First-principles data

r²SCAN+rVV10 predicts that C18H15AgN4O4 (P-1, triclinic) has a per-atom electron population of the occupied N(2p) states of 3.4, a centroid of the occupied N 2p PDOS (E_VBM = 0) of -5.63 eV, a per-atom electron population of the occupied H(1s) states of 0.7 and a centroid of the occupied H 1s PDOS (E_VBM = 0) of -6.43 eV. DFT-r2SCAN predicts that KHfON (Pca21) has a per-atom electron population of the occupied K(3p) states of 6.0, a centroid of the occupied K 3p PDOS (E_VBM = 0) of -12.26 eV, a per-atom electron population of the occupied Hf(5d) states of 2.0, a centroid of the occupied Hf 5d PDOS (E_VBM = 0) of -2.09 eV, a per-atom electron population of the occupied O(2p) states of 5.0 and a centroid of the occupied O 2p PDOS (E_VBM = 0) of -1.39 eV. r²SCAN+U+rVV10 gives VAgBr4 (C2/c, monoclinic) a per-atom electron population of the occupied Ag(4d) states of 9.9, a centroid of the occupied Ag 4d PDOS (E_VBM = 0) of -2.27 eV, a per-atom electron population of the occupied V(3d) states of 3.5, a centroid of the occupied V 3d PDOS (E_VBM = 0) of -1.99 eV, a per-atom electron population of the occupied Br(4p) states of 5.4 and a centroid of the occupied Br 4p PDOS (E_VBM = 0) of -2.55 eV. r²SCAN+rVV10 predicts that Cd2BaSbP (P3m1, trigonal) has a per-atom electron population of the occupied Sb(5p) states of 4.8, a mean energy of the filled antimony 5p states measured from the Fermi level of -2.25 eV, a per-atom electron population of the occupied P(3p) states of 4.7 and a mean energy of the filled phosphorus 3p states measured from the Fermi level of -2.65 eV. DFT-r2SCAN predicts that Mg5I2O12 (P1, triclinic) has a per-atom electron population of the occupied I(5p) states of 1.4, a centroid of the occupied I 5p PDOS (E_VBM = 0) of -6.07 eV, a per-atom electron population of the occupied O(2p) states of 5.2 and a centroid of the occupied O 2p PDOS (E_VBM = 0) of -2.23 eV. DFT-r2SCAN predicts that TiNiSi-type NiMnSi has a per-atom electron population of the occupied Mn(3d) states of 5.8, a mean energy of the filled manganese 3d states measured from the Fermi level of -2.73 eV, a per-atom electron population of the occupied Ni(3d) states of 8.9, a mean energy of the filled nickel 3d states measured from the Fermi level of -2.69 eV, a per-atom electron population of the occupied Si(3p) states of 3.3 and a mean energy of the filled silicon 3p states measured from the Fermi level of -4.36 eV. r²SCAN+rVV10 gives InScTl2I6 (R3, rhombohedral) a per-atom electron population of the occupied Tl(6s) states of 2.0, a centroid of the occupied Tl 6s PDOS (E_VBM = 0) of -4.57 eV, a per-atom electron population of the occupied Tl(6p) states of 0.9, a per-atom electron population of the occupied Sc(3d) states of 1.6, a per-atom electron population of the occupied In(5s) states of 1.9 and a centroid of the occupied In 5s PDOS (E_VBM = 0) of -2.74 eV. r²SCAN+rVV10 gives InOCl (Pmmn) a per-atom electron population of the occupied In(5s) states of 0.6, a centroid of the occupied In 5s PDOS (E_VBM = 0) of -4.58 eV, a per-atom electron population of the occupied In(5p) states of 0.8, a centroid of the occupied In 5p PDOS (E_VBM = 0) of -2.60 eV, a per-atom electron population of the occupied O(2p) states of 4.9 and a centroid of the occupied O 2p PDOS (E_VBM = 0) of -1.83 eV.